{"formula": "ZrAgH", "sg": "P4/nmm", "xc": "r²SCAN", "cell volume V [Å³]": 84.30, "number of formula units Z": 2}
{"formula": "Cl2·H2O", "sg": "P2_1", "xc": "r²SCAN+D4", "conventional cell volume [Å³]": 165.4, "number of formula units Z": 2, "volume per atom [Å³]": 16.54}